Computed values

Compound  Space group  Case  Theory  Remark  Result
Hf2CO  P4/nmm, No. 129  -  r²SCAN  -  density of states within about 0.2 eV of the Fermi level 0.319 states/eV per atom
Ir7Ag  P4/mmm, No. 123  -  HSE12s+SOC  -  density of states within about 0.2 eV of the Fermi level 0.671 states/eV per atom
Al6Ru2Mo  Fmmm, No. 69  (001) in-plane biaxial strain of +1%, no out-of-plane cell relaxation  PBEsol  -  density of states within about 0.2 eV of the Fermi level 0.713 states/eV per atom; energy relative to the unstrained cell 3.206 meV/atom; mean in-plane stress, positive in tension 3.548 GPa
AlCu3Ni3Rh  R3m, No. 160  -  LDA  -  density of states within about 0.2 eV of the Fermi level 0.808 states/eV per atom
CrW2Si2C5  P3m1, No. 156  at the lattice parameters of W2HfSi2C5  HSE06  -  density of states within about 0.2 eV of the Fermi level 0.223 states/eV per atom; spin polarisation near the Fermi level 29.29 %; largest spin moment on one atom 2.465 μB
ZnAg2Hf  Fm-3m, No. 225  -  MS0  -  density of states within about 0.2 eV of the Fermi level 0.343 states/eV per atom; mean Fermi velocity 6.641 10⁵ m/s
ZrTa2NbN4  P-6m2  -  vdW-DF3-opt1  -  density of states within about 0.2 eV of the Fermi level 0.212 states/eV per atom
ordered In0.5Al0.5Sb  P63mc, No. 186  -  LDA  -  density of states within about 0.2 eV of the Fermi level 0.356 states/eV per atom
CuPd2Hf  P4/mmm, No. 123  (1 1 0)-oriented surface, d_slab = 9.4 Å  TM  doubtful  density of states within about 0.2 eV of the Fermi level 0.410 states/eV per atom
L21 AlPd2Ti  -  (1 1 0)-oriented surface, d_slab = 10.9 Å  r²SCAN+SOC  -  density of states within about 0.2 eV of the Fermi level 0.695 states/eV per atom
Au2Pd3Sr  P6/mmm, No. 191  -  MS-B86bl  -  density of states within about 0.2 eV of the Fermi level 0.649 states/eV per atom
Ba2TiNbO6  Fm-3m  at 6 GPa  r²SCAN  -  density of states within about 0.2 eV of the Fermi level 0.211 states/eV per atom